Computed values

Within r2SCAN, YbPdO3 (space group Cmcm) is found to have a spin polarization ratio at the Fermi level of -100 %.